{"compound": "MgPd2Al", "space_group": "Fm-3m", "method": "DFT-PBEsol", "remark": "doubtful", "mean Fermi velocity [10⁵ m/s]": 9.078}
{"compound": "CaMg5Au6", "space_group": "P2/m", "method": "DFT (r2SCAN)", "plasma frequency [eV]": 7.07, "rms Fermi velocity [×10⁵ m/s]": 11.2, "resistivity times mean free path [×10⁻¹⁶ Ω m²]": 11.4, "lowest plasma frequency [eV]": 6.89, "highest plasma frequency [eV]": 7.20, "resistivity times mean free path along best axis [×10⁻¹⁶ Ω m²]": 11.0}
{"compound": "CsCl-type YAg(110)/bixbyite Gd2O3(110) junction", "method": "r²SCAN+rVV10", "remark": "this method failed a lab check: work of separation", "work of separation [J/m²]": 2.09}
{"compound": "KRbLaYTe4", "space_group": "P2/m", "method": "DFT (r2SCAN)", "lowest optical phonon at the zone centre (negative if imaginary) [cm⁻¹]": 48.07}